DFT results

formula  space group  method  volume of the unit cell (24 atoms) [Å³]  volume per atom [Å³]
Nb3WO8  Cmmm  DFT-r2SCAN  279.4  11.64